Simulation summary

NaBi5Ta4O18 (space group Cm); r²SCAN+rVV10; total spin moment per formula unit 0.00 μB
Co3B (space group Pnma); DFT-HSE06; magnetic moment 4.97 μB/formula unit
Cr5SiB2 (space group I4/mcm); DFT-r2SCAN; magnetic moment per formula unit 0.00 μB
WMoI2Br4 (space group Pmma); r²SCAN+U; magnetic moment 0.00 μB/formula unit
zinc-blende BeO; DFT-r2SCAN; total magnetization per formula unit 0.00 Bohr magnetons
Ba3CrO4F (space group I4/mcm); PBE+U; total magnetic moment per formula unit 0.00 μB
Cs2MnS2 (space group Ibam); DFT-PBE (remark: not the ground state); total magnetization per formula unit 5.0 Bohr magnetons
TlBa2CuO5 (space group P4/mmm); DFT-r2SCAN; net moment per formula unit 0.32 μB
TiF4 (space group P-421m); r²SCAN+rVV10; total magnetic moment 0.00 μB/formula unit
Ni3Sb2S2 (space group C2/m); r²SCAN+rVV10; magnetic moment per formula unit 0.00 μB
UAsTe (space group P4/nmm); PBEsol+SOC; net magnetic moment 1.81 μB/formula unit
K2WO4 (space group C2/m); DFT-r2SCAN; net moment per formula unit 0.00 μB
CdIBr (space group P3m1); r²SCAN+D4; total magnetic moment 0.00 μB per formula unit
Ca4AuZn3 (space group Pmm2); DFT-r2SCAN; magnetic moment per formula unit 0.00 μB
NaPd3Si2 (space group Imma); DFT-r2SCAN; total magnetic moment 0.00 μB per formula unit
Ti2NbVO8 (space group Cm); DFT-PBEsol (remark: another spin order may be lower); total magnetic moment 1.98 μB per formula unit
Ta2Fe3Al (space group P4/mmm); OFR2 (remark: another spin order may be lower); magnetic moment per formula unit 1.02 μB
Cs2CaZrTe4 (space group P2/m); DFT-r2SCAN; total spin moment 0.00 μB per formula unit
Th4PaPt4Cd (space group P4/m); DFT-r2SCAN (remark: the magnetic order is undecided); magnetic moment per formula unit 1.25 μB
Zr2TaBC2 (space group Cmcm); DFT-r2SCAN; total magnetic moment 0.00 μB/formula unit
W3Fe (space group Cmmm); r²SCAN+rVV10 (remark: other calculations of this phase find no net moment); magnetic moment 2.31 μB per formula unit
Mg2Ge2AsP3 (space group C2); DFT-r2SCAN; total magnetic moment 0.00 μB per formula unit
CuZnF3 (space group R-3c); DFT-r2SCAN; net moment per formula unit 0.00 μB
Ti2InN MAX phase; r²SCAN+rVV10; magnetic moment 0.00 μB/formula unit
Li8Mg (space group I4/mmm); DFT-r2SCAN; net magnetic moment 0.00 μB per formula unit
CaIn (space group Pm-3m); DFT-r2SCAN; total magnetic moment 0.00 μB/formula unit
FeCoPt4Ni4 (space group P4mm); DFT-PBEsol (remark: another spin order may be lower); total magnetic moment 8.68 μB/formula unit
GaOF (space group P-3); r²SCAN+rVV10; magnetic moment 0.00 μB/formula unit
Ba3FeO5 (space group Ibam); DFT-r2SCAN; magnetic moment per formula unit 0.00 μB
monoclinic NiWO4; revPBE+D3 (remark: D3 may have made this false; in its own antiferromagnetic order); magnetic moment 0.00 μB/formula unit
Al2VO4 (space group R-3m); DFT-r2SCAN (remark: the magnetic order is undecided); magnetic moment 0.00 μB per formula unit
WMnCrAl (space group F-43m); DFT (LDA); total spin moment 1.72 μB/formula unit